Simulation summary

HISS+SOC predicts that rhombohedral Sr2PtAl intermetallic (R3m) has a cell volume (hexagonal axes) of 410.7 Å³, a number of atoms in the cell of 12 and a volume per atom of 34.23 Å³. r²SCAN gives Pt3B (Imm2) a cell volume (8 atoms) of 107.9 Å³ and a volume per atom of 13.49 Å³. PBEsol gives YAgAl (C2/m) a cell volume (Z = 4) of 251.0 Å³ and a volume per atom of 20.91 Å³. PBE gives hexagonal tungsten nitride WN (P63/mmc) a cell volume of 81.85 Å³ and a number of atoms in the cell of 8. MS-B86bl gives tetragonal Tl2CuSbS4 (I-42m) a cell volume (16 atoms) of 461.8 Å³ and a volume per atom of 28.86 Å³. PBEsol gives cubic MgYAuGa intermetallic (F-43m) a cell volume of 317.7 Å³ and a number of atoms in the cell of 16. WC predicts that cubic WMnFeAl intermetallic (F-43m) has a cell volume (Z = 4) of 197.8 Å³. r²SCAN predicts that trigonal sodium mercury lanthanum phosphide NaHg2LaP2 (P-3m1) has a cell volume of 142.3 Å³ and a number of atoms in the cell of 6. r²SCAN+rVV10 predicts that hexagonal Zr2N2Se (P63/mmc) has a cell volume of 152.0 Å³ and a number of formula units Z of 2. r²SCAN gives orthorhombic magnesium manganese germanide MgMnGe (Pnma) a cell volume of 237.5 Å³ and a number of atoms in the cell of 12. HSE06 gives tetragonal Hg2SiTe4 (I-4) a cell volume of 460.3 Å³ and a number of atoms in the cell of 14. r²SCAN predicts that CrB-type SrSi has a cell volume (Z = 4) of 221.4 Å³ and a volume per atom of 27.68 Å³. HSE06 predicts that monoclinic scandium titanium oxide Sc2TiO5 (P21/c) has a cell volume of 398.1 Å³ and a number of atoms in the cell of 32. optB86b-vdW gives orthorhombic BaPt3Zn2 intermetallic (Cmcm) a cell volume (Z = 4) of 479.0 Å³. PBEsol predicts that orthorhombic barium silicide Ba2Si (Pnma) has a cell volume of 442.9 Å³, a number of atoms in the cell of 12 and a volume per atom of 36.91 Å³. r²SCAN+rVV10 predicts that orthorhombic rhodium vanadium sulfide RhVS4 (Pnma) has a cell volume (24 atoms) of 406.6 Å³ and a volume per atom of 16.94 Å³.